First-principles data

PBEsol run on BHf5N3 (#156) finished: cell volume (Z = 1) = 118.4 Å³